Zr2LaSi2 [Cmmm]; r²SCAN; net magnetic moment: 0.00 μB/formula unit
Bi2Pb2Mg [Cmc2_1]; r2SCAN+rVV10; magnetic moment: 0.00 μB/formula unit
VTi3O6 [Pc]; r²SCAN (remark: the magnetic order is undecided); magnetic moment: 1.0 μB/formula unit
double perovskite ReMnCa2O6 [P2_1/c]; r2SCAN+rVV10; magnetic moment: 0.00 μB per formula unit
Mn3Mg2LiO8 [R3m]; WC (remark: another spin order may be lower); total magnetic moment: 8.00 μB per formula unit
Pb2Y2La4C [I4/mmm]; r2SCAN+rVV10; magnetic moment per formula unit: 0.00 μB
Co2ZnIn5 [P42/m]; r²SCAN; total spin moment: 0.99 μB per formula unit
Pt2VS5Se [P3m1]; TM (remark: another spin order may be lower); magnetic moment: 1.04 μB/formula unit
ClO3F [R3m]; r2SCAN+rVV10; magnetic moment per formula unit: 0.00 μB
Fe7CoN2 [I4/mmm]; MS0 (remark: another spin order may be lower); net magnetisation: 20.01 μB per formula unit
ReNa4O5 [P-1]; r²SCAN; net moment per formula unit: 1.0 μB
KPF6 (potassium hexafluorophosphate) [R-3]; r2SCAN+rVV10; net magnetic moment: 0.00 μB per formula unit
Ca7Ag16MgTe16 [P-3m1]; HSEsol; magnetic moment: 0.00 μB/formula unit
FeMgCsH7 [C2]; r²SCAN; total spin moment: 0.00 μB per formula unit
Au4Rh3Pt2 [Fmm2]; WC (remark: another spin order may be lower); total magnetic moment per formula unit: 1.94 μB
Fe2Na3O6 [C2]; r2SCAN+U; magnetic moment per formula unit: 0.00 μB
Ga2MgGeSb4 [I-4]; r2SCAN+rVV10; net moment per formula unit: 0.00 μB
PtNi8Ge2 [Immm]; r²SCAN; net magnetic moment: 0.53 μB/formula unit
CaGa2Se4 [I-4]; r2SCAN+D3; total spin moment: 0.00 μB per formula unit
Li5NS [I4_1md]; r2SCAN+rVV10; magnetic moment: 0.00 μB per formula unit
NiVO4 [P2/c]; HSE (remark: another spin order may be lower); total spin moment: 1.00 μB per formula unit
PtLi2NaH3 [P4/mmm]; GGA-PBEsol; total magnetic moment: 0.00 μB/formula unit
Al2PdIr2FeTi2 [P-4m2]; r2SCAN+SOC (remark: another spin order may be lower); total magnetic moment: 0.83 μB/formula unit
CrFeTlF6 [I-4m2]; PBE+U; magnetic moment per formula unit: 7.00 μB